DFT results

crystal	symmetry	method	result
CuInSTe	I2₁2₁2₁	DFT-PBEsol	conventional cell volume 398.6 Å³; number of formula units Z 4
BaCu2S2	I41/amd	DFT (LDA)	unit cell volume 464.4 Å³; number of formula units Z 4
Sc₃IrRhSn	I4/mmm	DFT (r2SCAN)	unit cell volume (Z = 4) 451.0 Å³; volume per atom 18.79 Å³
CrB4	Pnnm	DFT-PBEsol	conventional cell volume 72.09 Å³; number of formula units Z 2; volume per atom 7.209 Å³
CrSbO₄	Cmmm	DFT-PBE	unit-cell volume (12 atoms) 133.6 Å³
TiNbRh6Pb4	Cmmm	hybrid DFT (HSE06)	volume of the conventional unit cell 415.2 Å³; number of atoms in the cell 24
Cu₄FeSe₄	I4̄2m	DFT (r2SCAN)	unit cell volume (Z = 2) 344.7 Å³
Zr3Ti4As4	Immm	DFT (r2SCAN)	volume of the conventional unit cell (Z = 2) 391.8 Å³; volume per atom 17.81 Å³